PbSnTe2 (R3m, rhombohedral), (11-20) slab, 6.6 Å thick
functional: HSE06 hybrid DFT
surface electron affinity: 3.71 eV

Sn2O3 (C2/m), sheet, 2 layers
functional: rVV10
surface electron affinity: 3.95 eV

Ca3Mg2Cu2As4 (P-3m1, trigonal), (10-11) slab, As termination above Ca, from the bulk band edges
functional: r2SCAN meta-GGA
surface electron affinity: 3.05 eV

NbS2H, two-dimensional (2D) nanosheet, parallel-stacked bilayer, S on top of S
functional: HSE06+D3
electron affinity: 4.04 eV

KNaCuSi4O10 (P-1), (010) surface, ending in O over O, from the bulk band edges
functional: HSE06 hybrid DFT
surface electron affinity: 1.82 eV

K2PtTe2 (Immm, orthorhombic), (011) slab, K termination above Te, from the bulk band edges
functional: r2SCAN+rVV10
surface electron affinity: 2.57 eV

Ba2NiF6 (I4/mmm, tetragonal), (001) slab, NiF2 termination above F, from the bulk band edges
functional: r2SCAN+U
surface electron affinity: 1.55 eV

CaZrSiO5 (C2/c), (100) surface, ending in O over O and CaZrSiO, from the bulk band edges
functional: HSE06 hybrid DFT
surface electron affinity: 1.86 eV